Simulation summary

[r²SCAN+rVV10 and r²SCAN] triclinic MgGa2Te3Se [P1, no. 1]: frequency of the most intense Raman mode = 110 1/cm, area % of the strongest Raman peak = 30, absolute Raman efficiency of the dominant peak = 3700 ×10⁻⁹ per cm per sr, sum of the scattering efficiencies of all Raman lines = 13000 ×10⁻⁹ per cm per sr, average electronic dielectric constant = 7.33